We ran DFT-PBEsol on V2Mn2AlC3 in P63/mmc and found that its net moment per formula unit is 0.00 μB.
When Y4PtGa3 in Imm2 is calculated with DFT-r2SCAN, the net moment per formula unit is 0.00 μB.
We ran rev-vdW-DF2 on Ge3AsP2 in C2/m and found that its net moment per formula unit is 0.00 μB.
When Hf5MoCo4 in P4/mmm is calculated with MS-PBEl (remark: another spin order may be lower), the net moment per formula unit is 3.51 μB.
We ran DFT-r2SCAN on Al4CON2 in Pmn21 and found that its net moment per formula unit is 0.00 μB.
We ran DFT-r2SCAN on Hf2ZrC3 in Immm and found that its net moment per formula unit is 0.00 μB.
When NbFe6Ir in P4/mmm is calculated with WC (remark: another spin order may be lower), the net moment per formula unit is 13.31 μB.
We ran r²SCAN+U on inverse weberite ZnFeF5·2H2O and found that its net moment per formula unit is 0.00 μB.
We ran DFT (LDA) on Co3Ag3O4 in R-3m (remark: not the ground state) and found that its net moment per formula unit is 6.71 μB.
When RuV2O7 in Pa-3 is calculated with r²SCAN+rVV10, the net moment per formula unit is 2.0 μB.
We ran PBE+U on K6TiMnO7 in Pc (remark: another spin order may be lower) and found that its net moment per formula unit is 3.0 μB.
When URh2Si2 in Fmmm is calculated with PBEsol+SOC, the net moment per formula unit is 0.00 μB.